First-principles data

Sn3Rh2Zr3 (P-62m) by r2SCAN => density of states at the Fermi level 0.58 per eV per atom
Zn2AuLa (F-43m) by r2SCAN => density of states at the Fermi level 0.43 per eV per atom